Simulation summary

cubic SrAuAl [P213, cubic]
functional: PBEsol + spin-orbit coupling
phonon energy ħω below which 50% of the resistivity ρ(77 K) arises: 6.8 meV

hexagonal MoRu3 [P63/mmc, hexagonal]
functional: DFT (r2SCAN)
average linear thermal expansivity at T = 300 K: 6.9 ppm/K
mean coefficient of linear thermal expansion from 300 to 1000 K: 7.3 ppm/K
full-QHA average linear expansion coefficient α at 300 K: 7.2 ppm/K
electronic contribution to the thermal expansion coefficient: 0.1 ppm/K
Gruneisen constant at 300 K: 2.28
thermal pressure coefficient at 300 K: 6.5 MPa/K

orthorhombic MgAg7Ga2Sn2 [Cmmm, orthorhombic]
functional: DFT (r2SCAN)
ε_2 at 3 eV excluding the intraband (Drude) term: 7.8
ε_2 at 5 eV excluding the intraband (Drude) term: 3.7

hexagonal lithium strontium orthophosphate [P61, hexagonal]
functional: DFT (r2SCAN)
mean onsite force constant of the lithium atoms: 89 N/m
mean onsite force constant of the strontium atoms: 111 N/m
mean onsite force constant of the phosphorus atoms: 1023 N/m
mean onsite force constant of the oxygen atoms: 324 N/m